Computed values

Ga$_{4}$PAs$_{3}$ (P$\bar{4}$3m) by r²SCAN => unit cell volume 176.6 Å³, number of formula units Z 1